Task: estimate the r2SCAN+rVV10 result for monoclinic As$_2$Ba$_2$Sn (P2$_1$/c).
Answer: average electron effective mass 0.68 m_0